Computed values

Task: estimate the DFT-r2SCAN result for SrMg6Ni6 [Immm].
Answer: real part of the dielectric function at 633 nm -8.0 and ε″(633 nm) 14

Task: estimate the DFT-r2SCAN result for the (130) surface of BaFeN2 [Cmce] (ending in Ba over N, Fe, N and Ba) (remark: The ionisation energy lies outside the usual range, so it may be wrong).
Answer: local magnetic moment of the topmost Fe atoms 1.63 μB

Task: estimate the DFT-r2SCAN result for Na3LiP2O7 [C222_1] (at a temperature of 300 K).
Answer: 90% thermal conductivity accumulation frequency at 100 nm grain size 475 cm-1

Task: estimate the AMSET without the carriers' screening of phonons (r2SCAN's bands fitted to HSE06's, with spin-orbit coupling) result for BaIn2As2 [P2/m] (temperature: 300, bands: hse06, carriers: electrons, doping: 18).
Answer: AMSET electron drift mobility at T = 300 K 519 cm²/(V s), AMSET electron mobility along the second-best axis at 300 K 649 cm²/(V s), POP share of the total electron scattering rate at 300 K (pure crystal) 98 %, intrinsic electron–polar-phonon scattering rate at 300 K 26.8 per ps, n-type mobility μ from AMSET (10¹⁸ carriers/cm³, 300 K) 421 cm²/(V s) and σ (AMSET, n-type, 10¹⁸ cm⁻³, 300 K) 67 S/cm

Task: estimate the DFT-HSE06 result for ErZrRuIr [F-43m] (remark: 4f moments left out).
Answer: net spin moment 0.00 μ_B/atom

Q: What does DFT-r2SCAN give for NpO(AsO4) [C2/c]?
A: The cell volume per atom is 16.1 Å3/atom.

Task: estimate the WC result for ordered Sr0.8Ca0.2S [I4/mmm].
Answer: θ_D from the mean sound velocity 357.2 K

Q: What does HSE06+SOC give for electrons in InTe [R-3m]?
A: The Seebeck coefficient S at T = 600 K and doping concentration 1e+18 cm⁻³ is -523 μV/K, the Seebeck coefficient S at T = 600 K and doping concentration 1e+19 cm⁻³ is -326 μV/K, the Seebeck coefficient S at T = 600 K and doping concentration 1e+20 cm⁻³ is -146 μV/K and the Seebeck coefficient S at T = 600 K and doping concentration 1e+21 cm⁻³ is -41 μV/K.

Q: What does DFT-r2SCAN give for Mg2InSi [P2_1/m]?
A: The ⟨V_Bader⟩(Mg) is 7.3 Å^3, the ⟨V_Bader⟩(In) is 32.3 Å^3 and the ⟨V_Bader⟩(Si) is 37.3 Å^3.

Q: What does DFT-r2SCAN give for YHfAl [P4/nmm]?
A: The Y 4d partial density of states at the Fermi level per eV per Y atom is 0.93, the Hf 5d partial density of states at the Fermi level per eV per Hf atom is 0.99 and the Al 3p partial density of states at the Fermi level per eV per Al atom is 0.43.

Task: estimate the DFT-r2SCAN result for BiSc2RuO8 [Cmmm] (remark: without LO-TO splitting).
Answer: highest Γ-point phonon frequency 751 cm-1

Q: What does DFT-HSE06 give for CsAcSe2 [P6_3/mmc] (under biaxial strain of +1.6% in the (11-20) plane)?
A: The theoretical band gap E_g is 3.28 eV.